Compound, Space group, Method, Hull distance [meV per atom], Atomization energy per atom [eV per atom], Density [g/cm3]
C12H9N3O2S, P-1, r2SCAN+rVV10, 300, 5.12, 1.64